1. SrCa3Pt (space group Pmn21, No. 31): r²SCAN+rVV10 unit cell volume (10 atoms) 379.0 Å³
2. Mg4Al3 (space group P6/mmm, No. 191): r²SCAN+rVV10 unit cell volume (7 atoms) 138.6 Å³
3. beta-GaN: LDA unit cell volume 88.76 Å³, number of formula units Z 4
4. Cu3GeTe2 (space group P63/mmc, No. 194): rev-vdW-DF2 unit cell volume 239.4 Å³, number of atoms in the cell 12, volume per atom 19.95 Å³
5. LiScI4 (space group P2/m, No. 10): PET-OMat-S+D3(BJ) (machine-learned potential) unit cell volume 198.6 Å³, number of atoms in the cell 6, volume per atom 33.09 Å³
6. Zn2MnSnO6 (space group P1, No. 1): r²SCAN+U+rVV10 unit cell volume (Z = 8) 868.8 Å³
7. NaAuIn4 (space group Cmcm, No. 63): r2SCAN unit cell volume 588.0 Å³, number of formula units Z 4
8. cubic Laves phase NaAu2: PBEsol unit cell volume (Z = 8) 474.8 Å³
9. cubic perovskite SrNbO3: PBE unit cell volume (Z = 1) 66.91 Å³, volume per atom 13.38 Å³
10. Pd3Se2 (space group R32, No. 155): r²SCAN+rVV10 unit cell volume (hexagonal axes, Z = 3) 279.0 Å³, volume per atom 18.60 Å³
11. ZnSnO3 (space group Amm2): PBEsol unit cell volume (10 atoms) 166.1 Å³, volume per atom 16.61 Å³
12. Ba3AsPS8 (space group P3m1, No. 156): PBEsol+D3(BJ) unit cell volume (Z = 1) 316.7 Å³, volume per atom 24.36 Å³
13. HfO2 (space group C2/m, No. 12): SevenNet-l3i5 (machine-learned potential) unit cell volume (Z = 6) 264.9 Å³
14. LaYAl2O6 (space group Imm2, No. 44): SevenNet-0 (machine-learned potential) unit cell volume (Z = 2) 216.3 Å³
15. In2AlP2As (space group P3m1, No. 156): MS2 unit cell volume (Z = 1) 147.6 Å³, volume per atom 24.60 Å³
16. Co2Ni2SnGe (space group Pmc21, No. 26): PBEsol unit cell volume 148.0 Å³, number of atoms in the cell 12
17. PbS (space group P63/mmc, No. 194): PET-OMAD-S (machine-learned potential) unit cell volume (Z = 2) 104.3 Å³
18. Cd3Hg3Be2Zn4S12 (space group Cm): PET-OMat-S+D3(BJ) (machine-learned potential) unit cell volume 1019 Å³, number of atoms in the cell 48
19. Zr4WN5 (space group R-3m, No. 166): MACE-MPA-0 (machine-learned potential) unit cell volume (hexagonal axes) 356.0 Å³, number of formula units Z 3
20. VCoAs (space group F-43m, No. 216): r2SCAN unit cell volume (Z = 4) 166.9 Å³
21. LaNiAs (space group P63/mmc): PBEsol unit cell volume (6 atoms) 119.3 Å³
22. Mn6Co5Ge (space group Pmmm): r2SCAN unit cell volume 143.6 Å³, number of atoms in the cell 12
23. BiMg2FeO6 (space group R3, No. 146): HSE06 unit cell volume (hexagonal axes) 330.6 Å³, number of atoms in the cell 30
24. SrSbVO5 (space group P-1, No. 2): HSE06 unit cell volume (Z = 2) 259.8 Å³, volume per atom 16.24 Å³